Computed values

Ca2YNi4Ga2 in C2/m by r2SCAN meta-GGA -> reflectivity for light of wavelength 450 nm 54 %, reflectivity for light of wavelength 550 nm 56 %, reflectivity for light of wavelength 633 nm 58 %, reflectivity for light of wavelength 650 nm 59 %
AlTeI in C2/m by r2SCAN+rVV10 -> ΔH_f -0.6 eV atom⁻¹
Ag2GeS3 in Cmc21 by r2SCAN with spin–orbit coupling (remark: The undoped crystal's own electrons and holes change the coefficient by 10 μV/K or more up to 10¹⁸ per cm³ at 900 K, and the second set's often at heavier doping and lower temperature too. Those values hang on the gap, and on giving electrons and holes the same relaxation time. r2SCAN usually makes a gap too narrow. HSE06 gives these bands a gap of 1.62 eV) -> undoped electrical conductivity over relaxation time along the a axis at 600 K 0.00061 ×10¹⁸ per Ω m s, undoped electrical conductivity over relaxation time along the a axis at 900 K 0.021 ×10¹⁸ per Ω m s, intrinsic electrical conductivity in the b direction divided by the relaxation time at 600 K 0.00054 ×10¹⁸ per Ω m s, intrinsic electrical conductivity in the b direction divided by the relaxation time at 900 K 0.019 ×10¹⁸ per Ω m s, conductivity-to-relaxation-time ratio (undoped, c direction, 600 K) 0.00083 ×10¹⁸ per Ω m s, conductivity-to-relaxation-time ratio (undoped, c direction, 900 K) 0.030 ×10¹⁸ per Ω m s
orthorhombic ruthenium sesquisilicide by r2SCAN meta-GGA -> average vibrational frequency of the ruthenium atoms 223 cm-1, average vibrational frequency of the silicon atoms 316 cm-1
La5Co4 in C2/m by r2SCAN meta-GGA -> ⟨V_Bader⟩(La) 27.7 Å³, ⟨V_Bader⟩(Co) 22.8 Å³
SrAg2O3 in Pmmn by r2SCAN meta-GGA (remark: has imaginary modes; without LO-TO splitting) -> highest optical phonon frequency at Γ 509 cm-1
BaMg3TiN4 in Cm by r2SCAN meta-GGA (remark: without LO-TO splitting) -> highest optical phonon frequency at Γ 751 cm-1
L12 Ni3Fe in Pm-3m, Sb_Ni defect, substituted fraction x = 1/24 by GGA-PBEsol -> density of electronic states g(E) within roughly 0.4 eV on either side of the Fermi level 0.955 states/eV per atom, spin polarization near the Fermi level -60.99 %, net spin magnetization integrated over the cell 36.77 μB, largest atomic spin magnetic moment 2.908 μB
TiPdPt4 in Cmmm by r2SCAN meta-GGA -> V_zz at the Ti nucleus -1.60 ×10²¹ V/m², EFG asymmetry parameter η at the Ti site 0.56, Ti quadrupolar coupling magnitude 9.56 MHz, highest nuclear quadrupole resonance frequency of titanium 1.98 MHz, V_zz at the Pd nucleus -7.39 ×10²¹ V/m², EFG asymmetry parameter η at the Pd site 0.29
Ba2AgZrS5 in Cmc21 by r2SCAN+rVV10 -> V_zz at the Ag nucleus -7.07 ×10²¹ V/m², EFG asymmetry parameter η at the Ag site 0.38, V_zz at the Zr nucleus -4.18 ×10²¹ V/m², EFG asymmetry parameter η at the Zr site 0.72, Zr quadrupolar coupling magnitude 17.8 MHz, highest nuclear quadrupole resonance frequency of zirconium 4.94 MHz
tungsten dinitride in Fd-3m by r2SCAN meta-GGA -> average on-site harmonic force constant for tungsten 785 N/m, average on-site harmonic force constant for nitrogen 310 N/m
calcium metavanadate in C2/c by r2SCAN meta-GGA -> energy above the convex hull 7 meV/atom, cohesive energy (E_coh) 5.97 eV atom⁻¹, ρ 2.75 g cm⁻³